Simulation summary

Compound & Space group & Case & Method & Remark & (+2/+1) charge transition level above the VBM [eV] & (+2/+1) charge transition level below the CBM [eV] & (+1/0) charge transition level above the VBM [eV] & (+1/0) charge transition level below the CBM [eV] \\
\hline
Zn2GeSiN4 & P21 & Si vacancy (V_Si) & DFT-HSE06 & further charges may be stable & 1.44 & 2.72 & 2.14 & 2.02 \\